When Mg₃Ag₈ (C2/m) is calculated with r2SCAN, the formation energy relative to the convex hull is 3 meV per atom, the atomization energy per atom is 2.69 eV/atom, the electronic density of states at the Fermi level N(EF) is 0.28 per eV per atom, the band value of the electronic specific heat coefficient is 7.3 mJ/(mol K²) and the ρ is 8.08 g/cm³. We ran r2SCAN on Mg₅Rh₄Cu (P4/mmm) and found that its formation energy relative to the convex hull is 24 meV per atom, its atomization energy per atom is 3.83 eV/atom, its electronic density of states at the Fermi level N(EF) is 0.39 per eV per atom, its band value of the electronic specific heat coefficient is 9.1 mJ/(mol K²) and its ρ is 6.69 g/cm³. We ran r2SCAN on La₂Pd₄InAl₃ (P-4m2) and found that its formation energy relative to the convex hull is 43 meV per atom, its atomization energy per atom is 4.60 eV/atom, its electronic density of states at the Fermi level N(EF) is 0.67 per eV per atom, its band value of the electronic specific heat coefficient is 15.7 mJ/(mol K²) and its ρ is 7.29 g/cm³. When MgPdPt (Pm) is calculated with r2SCAN, the formation energy relative to the convex hull is 36 meV per atom, the atomization energy per atom is 4.45 eV/atom, the electronic density of states at the Fermi level N(EF) is 0.39 per eV per atom, the band value of the electronic specific heat coefficient is 2.76 mJ/(mol K²), the ρ is 11.8 g/cm³ and the SOC-corrected formation energy is -0.601 eV/atom. When MnCmOTe₂ (C2/m) is calculated with r2SCAN, the formation energy relative to the convex hull is 93 meV per atom, the atomization energy per atom is 4.55 eV/atom, the electronic density of states at the Fermi level N(EF) is 0.22 per eV per atom, the band value of the electronic specific heat coefficient is 0.63 ×10⁻⁴ k_B/K per atom, the ρ is 8.33 g/cm³ and the net magnetisation is 4.12 μB per formula unit. We ran harmonic phonons (r²SCAN+U, with PBEsol+U's Born charges) on CuNi₃O₄ (Cmmm) and found that its first phononic bandgap edge ratio f_upper/f_lower from r2SCAN+U (1 when there is no gap) is 1, its r2SCAN+U ZPE is 58.7 meV per atom, its vibrational entropy at 298 K (r2SCAN+U) is 156.8 J/(mol K), its harmonic isochoric heat capacity at 298 K from r2SCAN with a Hubbard U correction is 162.4 J/(mol K) and its harmonic CV per unit volume at 298 K from r2SCAN with a Hubbard U correction is 3.63 MJ/(m³·K). When RuCo5Cu2 (Immm) (+3% shear strain between [001] and [100]) is calculated with PBEsol+DMFT, the electronic specific heat coefficient is 133.20 mJ/(mol K²). When MgPd₂Ga₄ (P4₂/mnm) is calculated with r2SCAN, the formation energy relative to the convex hull is 54 meV per atom, the atomization energy per atom is 3.45 eV/atom, the electronic density of states at the Fermi level N(EF) is 0.31 per eV per atom, the band value of the electronic specific heat coefficient is 5.11 mJ/(mol K²) and the ρ is 7.30 g/cm³. When MnP-type VS (+0.5% (001) biaxial strain) is calculated with PBEsol+DMFT, the electronic specific heat coefficient is 7.076 mJ/(mol K²). We ran r2SCAN on TaCrGe (Pnma) and found that its formation energy relative to the convex hull is 0.0 meV per atom, its atomization energy per atom is 5.35 eV/atom, its electronic density of states at the Fermi level N(EF) is 0.20 per eV per atom, its band value of the electronic specific heat coefficient is 1.41 mJ/(mol K²), its ρ is 11.12 g/cm³ and its SOC-corrected formation energy is -0.246 eV/atom. When NiAl3 is calculated with r2SCAN, the volumetric change from elements to compound is -1.68 %, the formation enthalpy is -159.6 kJ/mol, the E_hull (compound itself excluded from the hull) is -4.8 kJ/mol, the Young's modulus E is 187 GPa, the bulk modulus is 125 GPa and the modulus of elasticity in shear is 75 GPa. When Hf₂Co (I4/mcm) is calculated with PBEsol+DMFT, the electronic specific heat coefficient is 8.889 mJ/(mol K²). We ran PBEsol+DMFT on NbAl₅ (R32) and found that its electronic specific heat coefficient is 3.444 mJ/(mol K²). When MoMnAs₂ (Pmn2₁) is calculated with r2SCAN, the formation energy relative to the convex hull is 34 meV per atom, the atomization energy per atom is 3.99 eV/atom, the electronic density of states at the Fermi level N(EF) is 0.25 per eV per atom, the band value of the electronic specific heat coefficient is 2.36 mJ/(mol K²) and the ρ is 7.75 g/cm³. We ran PBEsol+DMFT on Al₃NiRu (P3m1) and found that its electronic specific heat coefficient is 9.210 mJ/(mol K²). When CrF5 (Pbcm) is calculated with r²SCAN+U+rVV10, the heat capacity at 50 K and constant volume is 27.6 J/(mol K), the heat capacity at 100 K and constant volume is 57.6 J/(mol K), the heat capacity at 200 K and constant volume is 94.8 J/(mol K), the heat capacity at 298 K and constant volume is 115.2 J/(mol K), the heat capacity at 600 K and constant volume is 138.0 J/(mol K) and the heat capacity at 1000 K and constant volume is 145.2 J/(mol K). When AgTe₅ (Cmcm) is calculated with r²SCAN+rVV10, the formation energy relative to the convex hull is 22 meV per atom, the atomization energy per atom is 2.61 eV/atom, the electronic density of states at the Fermi level N(EF) is 0.53 per eV per atom, the band value of the electronic specific heat coefficient is 7.44 mJ/(mol K²), the ρ is 7.03 g/cm³ and the SOC-corrected formation energy is 0.001 eV/atom. We ran r2SCAN on Y₂Cu₃Ga₂ (C2/m) and found that its formation energy relative to the convex hull is 63 meV per atom, its atomization energy per atom is 4.10 eV/atom, its electronic density of states at the Fermi level N(EF) is 0.47 per eV per atom, its band value of the electronic specific heat coefficient is 7.70 mJ/(mol K²) and its ρ is 6.76 g/cm³. When Ba₂PdAg₃Sb₄ (P-4m2) is calculated with r²SCAN+rVV10, the formation energy relative to the convex hull is 60 meV per atom, the atomization energy per atom is 3.57 eV/atom, the electronic density of states at the Fermi level N(EF) is 0.44 per eV per atom, the band value of the electronic specific heat coefficient is 10.4 mJ/(mol K²), the ρ is 7.57 g/cm³ and the SOC-corrected formation energy is -0.613 eV/atom. When AgInZrS4 (Imma) is calculated with r2SCAN, the lattice vibrational entropy at 50 K is 35.7 J/(mol K), the lattice vibrational entropy at 100 K is 88.9 J/(mol K), the lattice vibrational entropy at 200 K is 177.8 J/(mol K), the lattice vibrational entropy at 298 K is 239.4 J/(mol K), the lattice vibrational entropy at 600 K is 356.3 J/(mol K) and the lattice vibrational entropy at 1000 K is 444.5 J/(mol K). We ran r2SCAN on MgPtSn (Pnma) and found that its formation energy relative to the convex hull is 92 meV per atom, its atomization energy per atom is 4.19 eV/atom, its electronic density of states at the Fermi level N(EF) is 0.25 per eV per atom, its band value of the electronic specific heat coefficient is 1.77 mJ/(mol K²), its ρ is 9.57 g/cm³ and its SOC-corrected formation energy is -0.615 eV/atom. We ran r2SCAN on Fe₂BeP (Fm-3m) and found that its formation energy relative to the convex hull is 118 meV per atom, its atomization energy per atom is 4.33 eV/atom, its electronic density of states at the Fermi level N(EF) is 0.62 per eV per atom, its band value of the electronic specific heat coefficient is 5.88 mJ/(mol K²) and its ρ is 6.99 g/cm³. When Sr6MnIn(BO3)6 (P-1) is calculated with r²SCAN+U, the heat capacity at 50 K and constant volume is 93 J/(mol K), the heat capacity at 100 K and constant volume is 253 J/(mol K), the heat capacity at 200 K and constant volume is 438 J/(mol K), the heat capacity at 298 K and constant volume is 541 J/(mol K), the heat capacity at 600 K and constant volume is 691 J/(mol K) and the heat capacity at 1000 K and constant volume is 752 J/(mol K). We ran r2SCAN on Ti₅RhZn₄ (P4/mmm) and found that its formation energy relative to the convex hull is 56 meV per atom, its atomization energy per atom is 3.81 eV/atom, its electronic density of states at the Fermi level N(EF) is 0.53 per eV per atom, its band value of the electronic specific heat coefficient is 12.5 mJ/(mol K²) and its ρ is 6.63 g/cm³.